[r²SCAN+U] MnWO4 (#15): sizes of spin moments (with spin-orbit coupling, Mn) = 4.13 μB
[r2SCAN] MnAu6Al2 (#12): log moment slope with log volume = 0.38, hydrostatic bulk modulus = 130 GPa
[r2SCAN] La2CuTiS5 (#36): highest phonon frequency = 369 cm-1, highest longitudinal phonon frequency at gamma = 369 cm-1, mean phonon frequency = 194 cm-1, Debye temperature of the mean phonon frequency = 372 K, widest phonon gap = 11 cm-1, zero point energy = 36.1 meV/atom
[LDA] SrHN (I4mm): calculated smallest direct gap = 1.728 eV